First-principles data

Q: What does r²SCAN give for C substituting for Ga in chalcopyrite CuGaS2 [I-42d] (10% C) (remark: doubtful: the cell's symmetry or starting geometry may have kept it from a lower structure)?
A: The mean distance from the doped site to its 4 nearest neighbours is 2.016 Å.

Task: estimate the r²SCAN result for Be₂C (diberyllium carbide) [Fm3̄m] (at 300 kelvin).
Answer: median free path (heat carriers) 61 nm, median speed (heat carriers) 8.6 km/s and median lifetime (heat carriers) 6.8 ps

Q: What does r²SCAN give for the (100) surface of Cs3NpO4(OH)2·3H2O [C2/c] (ending in half a plane of CsO over H, from the bulk band edges)?
A: The surface ionization energy is 5.19 eV.

Q: What does r²SCAN give for Al₆Cu₃Fe [P3m1]?
A: The states at the Fermi level per eV per atom of its element (Fe 3d) is 0.94, the states at the Fermi level per eV per atom of its element (Cu 3d) is 0.048 and the states at the Fermi level per eV per atom of its element (Al 3p) is 0.17.

Task: estimate the revTPSS result for BiYO3 [R-3] (remark: doubtful: it includes the strain energy of another functional's geometry).
Answer: formation energy -2.38 eV/atom

Task: estimate the DD-RSH-CAM result for a Snᵢ center in tetragonal strontium tin oxide [I4/mcm] (remark: further charges may be stable).
Answer: transition level above valence band (+4/+2) 3.13 eV, transition level below conduction band (+4/+2) 1.68 eV, transition level above valence band (+2/+1) 4.76 eV, transition level below conduction band (+2/+1) 0.05 eV, transition level above valence band (+1/0) 4.80 eV and transition level below conduction band (+1/0) 0.01 eV

Q: What does r2SCAN+rVV10 give for C₉H₁₃ClO₄ [P2₁]?
A: The mean electron effective mass is 5.40 m_e.

Task: estimate the PBEsol result for BiP₂SeY₄ [P2/m].
Answer: density of states within about 0.2 eV of the Fermi level 0.279 states/eV per atom, shear modulus (Hill average) 50.43 GPa, Young's modulus (Hill average) 125.2 GPa, Poisson's ratio (Hill average) 0.241, longitudinal speed of sound in a polycrystal 4.947 km/s and transverse speed of sound in a polycrystal 2.890 km/s

Task: estimate the r2SCAN+rVV10 result for HfK₃S₃ [C2/m].
Answer: hole mass (at 3° from a) 0.40 m_e and hole mass (at 3° from the normal to the ab plane) 1.2 m_e

Q: What does r2SCAN+rVV10 give for Dy₃K₄PuS₈ [R3̄m]?
A: The electron mass (in the ab plane) is 6.0 m_e.

Q: What does r²SCAN give for Ba2Zn7Cd [P-4m2] (+1% uniaxial strain along [110])?
A: The lattice constant a is 4.533 Å, the lattice constant c is 11.07 Å, the density is 6.166 g/cm³, the mean distance to the nearest neighbour is 2.818 Å, the shortest distance from Ba to its first shell of neighbours is 3.452 Å and the longest distance from Ba to its first shell of neighbours is 3.937 Å.

Task: estimate the r²SCAN result for B₃Nb₂Rh₂ [Pmm2].
Answer: formation energy -0.53 eV/atom

Task: estimate the r²SCAN result for Ir₂RhY₃ [P4/mmm].
Answer: states at the Fermi level 0.30 per eV per atom

Q: What does HSE06 give for InLa₂Se₅Zn [Cmc2₁]?
A: The calculated band gap is 0.00 eV.

Task: estimate the HSE06 result for N₃Sc₄ [I4/mmm].
Answer: formation energy -1.77 eV/atom

Task: estimate the r²SCAN result for SrGa₂O₄ (strontium gallate) [P2₁/m].
Answer: bulk modulus 141 GPa

Q: What does r2SCAN+U give for Bi4Mn6O19 [I23]?
A: The field gradient Vzz (Bi) is 5.68 ×10²¹ V/m², the field gradient's asymmetry (Bi) is 0.00, the quadrupole coupling size (Bi) is 58.0 MHz, the highest NQR line (Bi) is 9.66 MHz, the field gradient Vzz (Mn) is 1.40 ×10²¹ V/m² and the field gradient's asymmetry (Mn) is 0.40.

Q: What does r2SCAN+rVV10 give for F-43m ZnTe(110) on Pn-3m Cu2O(110)?
A: The shortest distance across is 1.99 Å.

Task: estimate the PBEsol result for AsGa₂In₃Sb₄ [R3m] (remark: without LO-TO splitting).
Answer: highest zone-center phonon frequency 236 cm-1

Q: What does vdW-DF3-opt2 give for YS₂ (yttrium disulfide) [P4/nmm]?
A: The volume is 19.4 Å³/atom.

Q: What does r²SCAN give for La6RuIr2Pt [R3]?
A: The mean Bader basin volume (La) is 27.5 Å³, the mean Bader basin volume (Ru) is 32.2 Å³, the mean Bader basin volume (Ir) is 34.4 Å³ and the mean Bader basin volume (Pt) is 34.5 Å³.

Q: What does HSE06 give for a vacancy of O next to interstitial H in HfSiO4 [I41/amd]?
A: The binding energy (positive if they attract) (v_O(+2) + H_i(+1) → v_O–H_i(+3)) is -0.15 eV, the binding energy (positive if they attract) (v_O(0) + H_i(-1) → v_O–H_i(-1)) is 0.45 eV, the binding energy (positive if they attract) (v_O(-1) + H_i(-1) → v_O–H_i(-2)) is 0.83 eV and the binding energy (positive if they attract) (v_O(-2) + H_i(-1) → v_O–H_i(-3)) is 0.61 eV.

Q: What does r²SCAN give for As₂Gd₅IO₁₀ [C2/m] (at 300 kelvin)?
A: The frequency below which heat is carried (50%) is 49 cm-1 and the frequency below which heat is carried (90%) is 319 cm-1.

Task: estimate the r2SCAN-L result for IrPb [Cmcm].
Answer: density of states within about 0.4 eV of the Fermi level 0.579 states/eV per atom